Calculated properties

At the r²SCAN+rVV10 level, matlockite-type NdOCl shows a conventional cell volume (Z = 2) of 110.0 Å³.
According to r²SCAN, Ta₂Fe₃Si (P6₃/mmc) has a volume of the unit cell (12 atoms) of 158.0 Å³.
According to r²SCAN, BiMnNbO₆ (P312) has a unit-cell volume of 113.0 Å³, a number of formula units Z of 1 and a volume per atom of 12.56 Å³.
At the rigid-ion Morse (force field) level, Ba3TiSn2O9 (P-3m1) shows a unit cell volume (15 atoms) of 204.1 Å³.
According to WC, Ag2MgSiO4 (I-4) has a volume of the unit cell (16 atoms) of 206.9 Å³.
At the GGA-PBEsol level, SiC (P63/mmc) shows a unit cell volume of 33.58 Å³, a number of atoms in the cell of 4 and a volume per atom of 8.395 Å³.
According to MACE-MPA-0 (machine-learned potential), B2 NiTi (Pm-3m) has a unit cell volume of 27.45 Å³ and a number of formula units Z of 1.
According to GGA-PBE, CoNiAl₂ (Cmcm) has a unit-cell volume (Z = 4) of 190.2 Å³ and a volume per atom of 11.89 Å³.
At the r²SCAN level, Sc₃CoIn (P6₃/mmc) shows a unit cell volume (Z = 2) of 209.9 Å³ and a volume per atom of 20.99 Å³.
According to MACE-MPA-0 (machine-learned potential), La₃As₂Bi (P3̄m1) has a volume of the unit cell (6 atoms) of 191.8 Å³.
According to r²SCAN+rVV10, KV₃Te₃ (P1̄) has a volume of the conventional unit cell of 362.9 Å³, a number of formula units Z of 2 and a volume per atom of 25.92 Å³.
According to r²SCAN, Cr₃Ir₂N (P4₁32) has a conventional cell volume of 298.6 Å³ and a number of atoms in the cell of 24.